Simulation summary

We ran r2SCAN with HSE06 band edges on a native oxygen interstitial in RhYLa₂O₆ in P2₁/c, #14 (in the growth that favours it most) (remark: further charges may be stable) and found that its defect formation energy ΔHD,q (q = 0, EF = EV) is 1.99 eV, its defect formation energy ΔHD,q (q = -1, EF = EV) is 3.53 eV and its defect formation energy ΔHD,q (q = -2, EF = EV) is 4.93 eV.